CoPd (10-10) surface [P-3m1, No. 164], 9.1 Å slab | r2SCAN | avg. NN distance rNN: 2.464 Å | geometric slab thickness excluding atomic radii: 8.931 Å | shortest nearest-neighbor distance: 2.331 Å
CaSnBi2O8 [Cmmm, No. 65] | PBEsol | mean atomic volume: 13.7 Å3/atom